Calculated properties

YMgFe [C2/m] | r²SCAN | V$_{zz}$ at the Y nucleus -3.18 ×10²¹ V/m² | EFG asymmetry parameter η at the Y site 0.73 | V$_{zz}$ at the Mg nucleus -0.99 ×10²¹ V/m² | EFG asymmetry parameter η at the Mg site 0.80 | Mg NQCC (absolute value) 4.78 MHz | maximum magnesium nuclear quadrupole resonance (NQR) frequency 1.31 MHz
a-(ZnO)$_{0.674}$(SnO$_2$)$_{0.274}$(Ga$_2$O$_3$)$_{0.053}$ | r²SCAN (remark: a learned potential made the glass) | ε$_s$ 14.956
SrZr(PO$_4$)$_2$ [P-1] | r2SCAN+rVV10 | ΔH$_f$ -3.11 eV/atom
YTiZn$_4$ [F-43m] | r²SCAN | site-projected magnetic moment of Y 0.28 μB | site-projected magnetic moment of Ti 1.60 μB
amorphous Fe77B12Ta6Hf5 | r²SCAN (remark: a learned potential made the glass) | mass density 8.929 g cm⁻³ | average coordination number 12.385 | avg. bond length 2.575 Å | per-atom formation energy 0.040 eV/atom
In$_2$Se$_3$ [Imm2], point defect Cr$_{\mathrm{In}}$, optimal growth conditions for forming the defect | r2SCAN+rVV10 with HSE06 band edges | E$_{form}$ (E$_F$ at midgap) 1.45 eV
MgSnSe2 [R-3m] | r2SCAN shifted to the HSE06 gap | refractive index for 589 nm light polarised normal to the c axis 4.11 | real part of the refractive index for E ∥ c at 589 nm 4.25
CuTiF$_6$ [C2/c] | r2SCAN+U | magnetic moment 0.00 μ_B/atom